Simulation summary

| compound | space group | system | functional | result |
|---|---|---|---|---|
| WCrMnO6 | P-1 | - | r²SCAN+U | average partial charge on manganese by Bader partitioning 1.91 e; average partial charge on chromium by Bader partitioning 1.89 e; average partial charge on tungsten by Bader partitioning 3.18 e; average partial charge on oxygen by Bader partitioning -1.16 e |
| Ag2CuSbO4 | P1 | - | r²SCAN+rVV10 | cell volume per atom 13.6 Å³ per atom |
| La4Ge5Si2 | P2/m | - | r²SCAN | ratio of absorption cross-section to particle volume for a small sphere suspended in water at wavelengths of 400 to 700 nm 15 μm²/μm³; ratio of absorption cross-section to particle volume for a small sphere suspended in water at wavelengths of 700 to 1350 nm 5.0 μm²/μm³ |
| VNb2TaC2 | P3m1 | - | MACE-MPA-0 (machine-learned potential) | isotropic shear modulus μ (Hill approximation) 94.33 GPa; polycrystalline Young's modulus (Hill) 250.9 GPa; elastic stiffness constant C11 422.7 GPa; elastic stiffness constant C12 162.9 GPa; elastic stiffness constant C13 155.2 GPa; elastic stiffness constant C33 418.9 GPa |
| ZnKB3O6 | P-1 | at T = 300 K | r²SCAN | CV 2.01 MJ/(m³ K) |
| In4Ag2Y3 | C2/m | - | r²SCAN | 4d orbital population per Y atom (occupied states) 2.1; occupied Y 4d band centre relative to EF -2.09 eV; 4d orbital population per Ag atom (occupied states) 9.7; occupied Ag 4d band centre relative to EF -5.21 eV; 5s orbital population per In atom (occupied states) 1.1; occupied In 5s band centre relative to EF -6.16 eV |
| Ti2WHfSi4 | Pmm2 | at 12 GPa | PBEsol+SOC | density of states within about 0.2 eV of the Fermi energy 0.466 states/eV per atom |
| SnMg3Te4 | I-42m | - | r²SCAN | lowest zone-center optical phonon frequency (negative if imaginary) 37.15 cm-1 |
| NpNaKO3 | P-1 | - | r²SCAN | E_form -2.65 eV/atom |
| IrSb2 | P21/c | (010) facet, Sb-terminated, with Ir beneath | r²SCAN | surface energy γ 1.19 J m⁻² |
| Na4FePtO6 | C2 | at 600 K | r²SCAN+U | lattice thermal conductivity (κl) along [100] 3.1 W/m-K; κph ∥ b 2.7 W/m-K; κph ∥ c 2.2 W/m-K |
| Cu2As | P4/nmm | - | r²SCAN | distance between the nearest copper and arsenic atoms 2.42 Å |
| Au2RhLa6C | P21/c | - | r²SCAN | Rh-site Vzz -1.20 ×10²¹ V/m²; asymmetry parameter of the electric field gradient at Rh 0.67; C-site Vzz -0.39 ×10²¹ V/m²; asymmetry parameter of the electric field gradient at C 0.70 |
| Ag2BaSnSe4(010) (I222) deposited on GaAs(111)B (F-43m) | - | - | r²SCAN+rVV10 | work of separation 1.06 J m⁻²; shortest interatomic distance across the interface 2.37 Å; interfacial dipole energy 0.11 eV |
| AgNiF3 | Cmcm | (001) surface, ending in F over Ni, from the bulk band edges | r²SCAN+U | valence band maximum below the vacuum level 6.84 eV |
| Sr2CaAg4Zn3 | P-4m2 | - | r²SCAN | unscreened intraband plasma energy 4.16 eV; smallest principal value of unscreened ħω_p 3.47 eV; lowest plasmon energy 8.97 eV; localized surface plasmon resonance quality factor −ε1/ε2 at 633 nm 1.4; solar-weighted absorptance of an optically thick sample 24 %; luminous transmittance T_lum for a 10 nm thin film 37 % |